monoclinic HfO2 (space group P21/c), vacancy of Hf next to a vacancy of O by DFT-HSE06 (remark: the host may rearrange around v_Hf–v_O(0); the host may rearrange around v_Hf(0)) -> pair binding energy (positive = bound) for neutral pair from neutral constituents 6.19 eV
monoclinic O<sub>2</sub>Zr (space group P2<sub>1</sub>/c, #14), Si<sub>Zr</sub>-Mg<sub>Zr</sub> complex by DFT-HSE06 (remark: some electrons of Mg_Zr–Si_Zr(-3) may be the host's own; some electrons of Si_Zr(-2) may be the host's own) -> pair binding energy (positive = bound) for n-type limit, E<sub>F</sub> = E<sub>c</sub> -0.12 eV
hexagonal La<sub>2</sub>O<sub>3</sub> (space group P-3m1, #164), O<sub>i</sub>-Si<sub>La</sub> complex by PBE0 -> pair binding energy (positive = bound) for (Si<sub>La</sub>–O<sub>i</sub>)<sup>+2</sup> formed from Si<sub>La</sub><sup>+1</sup> + O<sub>i</sub><sup>+1</sup> 0.33 eV, pair binding energy (positive = bound) for (Si<sub>La</sub>–O<sub>i</sub>)<sup>+1</sup> formed from Si<sub>La</sub><sup>+1</sup> + O<sub>i</sub><sup>0</sup> -0.19 eV, pair binding energy (positive = bound) for (Si<sub>La</sub>–O<sub>i</sub>)<sup>-1</sup> formed from Si<sub>La</sub><sup>+1</sup> + O<sub>i</sub><sup>-2</sup> 1.04 eV
ordered Hf<sub>0.5</sub>Zr<sub>0.5</sub>O<sub>2</sub> (space group Pc, #7), H<sub>i</sub>-Ga<sub>Hf</sub> complex, atomically ordered alloy by DFT-HSE06 (remark: some electrons of Ga_Hf(-3) may be the host's own; the host may rearrange around Ga_Hf(-3)) -> pair binding energy (positive = bound) for n-type limit, E<sub>F</sub> = E<sub>c</sub> -0.57 eV
GaInO<sub>4</sub>Zn (space group P2/m, #10), N<sub>O</sub>-F<sub>O</sub> complex, atomically ordered alloy by DFT-HSE06 (remark: the host may rearrange around N_O(+2)) -> pair binding energy (positive = bound) for (F<sub>O</sub>–N<sub>O</sub>)<sup>+3</sup> formed from F<sub>O</sub><sup>+1</sup> + N<sub>O</sub><sup>+2</sup> -0.68 eV
sapphire (Al<sub>2</sub>O<sub>3</sub>), Cu<sub>i</sub>-N<sub>O</sub> complex by PBE0 -> pair binding energy (positive = bound) for (N<sub>O</sub>–Cu<sub>i</sub>)<sup>+3</sup> formed from N<sub>O</sub><sup>+1</sup> + Cu<sub>i</sub><sup>+2</sup> 0.11 eV, pair binding energy (positive = bound) for (N<sub>O</sub>–Cu<sub>i</sub>)<sup>+2</sup> formed from N<sub>O</sub><sup>0</sup> + Cu<sub>i</sub><sup>+2</sup> 0.75 eV, pair binding energy (positive = bound) for (N<sub>O</sub>–Cu<sub>i</sub>)<sup>+1</sup> formed from N<sub>O</sub><sup>0</sup> + Cu<sub>i</sub><sup>+1</sup> 1.93 eV, pair binding energy (positive = bound) for (N<sub>O</sub>–Cu<sub>i</sub>)<sup>0</sup> formed from N<sub>O</sub><sup>-1</sup> + Cu<sub>i</sub><sup>+1</sup> 1.06 eV
β-Ga<sub>2</sub>O<sub>3</sub> (space group C2/m, #12), Li<sub>Ga</sub>-Cl<sub>O</sub> complex by DFT-HSE06 -> pair binding energy (positive = bound) for (Cl<sub>O</sub>–Li<sub>Ga</sub>)<sup>+1</sup> formed from Cl<sub>O</sub><sup>+1</sup> + Li<sub>Ga</sub><sup>0</sup> 1.24 eV, pair binding energy (positive = bound) for (Cl<sub>O</sub>–Li<sub>Ga</sub>)<sup>0</sup> formed from Cl<sub>O</sub><sup>+1</sup> + Li<sub>Ga</sub><sup>-1</sup> 1.55 eV, pair binding energy (positive = bound) for (Cl<sub>O</sub>–Li<sub>Ga</sub>)<sup>-1</sup> formed from Cl<sub>O</sub><sup>+1</sup> + Li<sub>Ga</sub><sup>-2</sup> 1.85 eV
β-N<sub>4</sub>Si<sub>3</sub> (space group P6<sub>3</sub>/m, #176), H<sub>i</sub>-O<sub>N</sub> complex by DFT-HSE06 (remark: the host may rearrange around O_N(-1)) -> pair binding energy (positive = bound) for (O<sub>N</sub>–H<sub>i</sub>)<sup>-2</sup> formed from O<sub>N</sub><sup>-1</sup> + H<sub>i</sub><sup>-1</sup> -0.09 eV
4H-CSi, N<sub>i</sub>-Ti<sub>Si</sub> complex by DFT-HSE06 (remark: Ti_Si–N_i can rearrange into a lower defect; N_i can rearrange into a lower defect) -> pair binding energy (positive = bound) for (Ti<sub>Si</sub>–N<sub>i</sub>)<sup>+2</sup> formed from Ti<sub>Si</sub><sup>0</sup> + N<sub>i</sub><sup>+2</sup> 0.90 eV, pair binding energy (positive = bound) for (Ti<sub>Si</sub>–N<sub>i</sub>)<sup>+1</sup> formed from Ti<sub>Si</sub><sup>0</sup> + N<sub>i</sub><sup>+1</sup> 0.64 eV, pair binding energy (positive = bound) for (Ti<sub>Si</sub>–N<sub>i</sub>)<sup>0</sup> formed from Ti<sub>Si</sub><sup>0</sup> + N<sub>i</sub><sup>0</sup> 1.01 eV, pair binding energy (positive = bound) for (Ti<sub>Si</sub>–N<sub>i</sub>)<sup>-1</sup> formed from Ti<sub>Si</sub><sup>0</sup> + N<sub>i</sub><sup>-1</sup> 1.63 eV
diamond cubic Si (space group Fd-3m, #227), N<sub>i</sub>-Se<sub>Si</sub> complex by DFT-HSE06 -> pair binding energy (positive = bound) for p-type limit, E<sub>F</sub> = E<sub>v</sub> 0.65 eV, pair binding energy (positive = bound) for E<sub>F</sub> = E<sub>v</sub> + E<sub>g</sub>/2 1.69 eV, pair binding energy (positive = bound) for n-type limit, E<sub>F</sub> = E<sub>c</sub> 1.17 eV, pair binding energy (positive = bound) for neutral pair from neutral constituents 1.45 eV
CaF<sub>2</sub> (space group Fm-3m, #225), O<sub>F</sub>-Na<sub>Ca</sub> complex by DFT-HSE06 (remark: the host may rearrange around Na_Ca–O_F(0)) -> pair binding energy (positive = bound) for neutral pair from neutral constituents 1.90 eV
CuAu-I ordered In<sub>0.5</sub>Ga<sub>0.5</sub>As (space group P-4m2, #115), Va<sub>Ga</sub>-Va<sub>As</sub> complex, atomically ordered alloy by DFT-HSE06 (remark: v_Ga can rearrange into a lower defect) -> pair binding energy (positive = bound) for (Va<sub>As</sub>–Va<sub>Ga</sub>)<sup>0</sup> formed from Va<sub>As</sub><sup>+1</sup> + Va<sub>Ga</sub><sup>-1</sup> 1.81 eV, pair binding energy (positive = bound) for (Va<sub>As</sub>–Va<sub>Ga</sub>)<sup>-2</sup> formed from Va<sub>As</sub><sup>+1</sup> + Va<sub>Ga</sub><sup>-3</sup> 1.79 eV
low quartz (O<sub>2</sub>Si), Zr<sub>Si</sub>-Ga<sub>Si</sub> complex by DFT-HSE06 (remark: the host may rearrange around Ga_Si–Zr_Si(+1)) -> pair binding energy (positive = bound) for (Ga<sub>Si</sub>–Zr<sub>Si</sub>)<sup>+1</sup> formed from Ga<sub>Si</sub><sup>+1</sup> + Zr<sub>Si</sub><sup>0</sup> 0.28 eV
zincite (OZn), Na<sub>Zn</sub>-N<sub>O</sub> complex by PBE0 (remark: a level of Na_Zn may be missing) -> pair binding energy (positive = bound) for (N<sub>O</sub>–Na<sub>Zn</sub>)<sup>-1</sup> formed from N<sub>O</sub><sup>0</sup> + Na<sub>Zn</sub><sup>-1</sup> 0.37 eV
wurtzite GaN, In<sub>Ga</sub>-B<sub>Ga</sub> complex by DFT-HSE06 -> pair binding energy (positive = bound) for (B<sub>Ga</sub>–In<sub>Ga</sub>)<sup>+1</sup> formed from B<sub>Ga</sub><sup>+1</sup> + In<sub>Ga</sub><sup>0</sup> 0.23 eV, pair binding energy (positive = bound) for (B<sub>Ga</sub>–In<sub>Ga</sub>)<sup>0</sup> formed from B<sub>Ga</sub><sup>0</sup> + In<sub>Ga</sub><sup>0</sup> 0.15 eV
Si2N2O (space group Cmc21), Al on Si's site next to C on N's site by PBE0 (remark: the host may rearrange around Al_Si–C_N(+2)) -> pair binding energy (positive = bound) for (Al<sub>Si</sub>–C<sub>N</sub>)<sup>+2</sup> formed from Al<sub>Si</sub><sup>+1</sup> + C<sub>N</sub><sup>+1</sup> 1.87 eV
2H-MoS2 (space group P63/mmc), Cl on S's site next to Se on S's site by DFT-r2SCAN -> pair binding energy (positive = bound) for (Cl<sub>S</sub>–Se<sub>S</sub>)<sup>+1</sup> formed from Cl<sub>S</sub><sup>+1</sup> + Se<sub>S</sub><sup>0</sup> 0.00 eV
zinc-blende SiGe (space group F-43m), As on Si's site next to Ga on Si's site, an ordered alloy by DFT-HSE06 (remark: As_Si–Ga_Si(0) can rearrange into a lower defect) -> pair binding energy (positive = bound) for p-type limit, E<sub>F</sub> = E<sub>v</sub> 0.29 eV, pair binding energy (positive = bound) for E<sub>F</sub> = E<sub>v</sub> + E<sub>g</sub>/2 0.29 eV, pair binding energy (positive = bound) for n-type limit, E<sub>F</sub> = E<sub>c</sub> 0.29 eV, pair binding energy (positive = bound) for neutral pair from neutral constituents 1.39 eV
cubic In<sub>2</sub>O<sub>3</sub>, Mg<sub>In</sub>-Al<sub>In</sub> complex by DFT-HSE06 (remark: the host may rearrange around Al_In–Mg_In(+1)) -> pair binding energy (positive = bound) for (Al<sub>In</sub>–Mg<sub>In</sub>)<sup>+1</sup> formed from Al<sub>In</sub><sup>+1</sup> + Mg<sub>In</sub><sup>0</sup> 0.19 eV
wurtzite AlN (space group P6<sub>3</sub>mc, #186), Sc<sub>Al</sub>-Sc<sub>Al</sub> complex by DFT-r2SCAN -> pair binding energy (positive = bound) for (Sc<sub>Al</sub>–Sc<sub>Al</sub>)<sup>0</sup> formed from Sc<sub>Al</sub><sup>0</sup> + Sc<sub>Al</sub><sup>0</sup> -0.01 eV
cubic O<sub>3</sub>Sc<sub>2</sub>, N<sub>O</sub>-F<sub>O</sub> complex by DFT-r2SCAN -> pair binding energy (positive = bound) for (F<sub>O</sub>–N<sub>O</sub>)<sup>+3</sup> formed from F<sub>O</sub><sup>+1</sup> + N<sub>O</sub><sup>+2</sup> -0.32 eV, pair binding energy (positive = bound) for (F<sub>O</sub>–N<sub>O</sub>)<sup>+2</sup> formed from F<sub>O</sub><sup>+1</sup> + N<sub>O</sub><sup>+1</sup> -0.09 eV, pair binding energy (positive = bound) for (F<sub>O</sub>–N<sub>O</sub>)<sup>+1</sup> formed from F<sub>O</sub><sup>+1</sup> + N<sub>O</sub><sup>0</sup> 0.10 eV, pair binding energy (positive = bound) for (F<sub>O</sub>–N<sub>O</sub>)<sup>0</sup> formed from F<sub>O</sub><sup>+1</sup> + N<sub>O</sub><sup>-1</sup> 0.33 eV, pair binding energy (positive = bound) for (F<sub>O</sub>–N<sub>O</sub>)<sup>-1</sup> formed from F<sub>O</sub><sup>0</sup> + N<sub>O</sub><sup>-1</sup> 0.05 eV, pair binding energy (positive = bound) for (F<sub>O</sub>–N<sub>O</sub>)<sup>-2</sup> formed from F<sub>O</sub><sup>-1</sup> + N<sub>O</sub><sup>-1</sup> -0.20 eV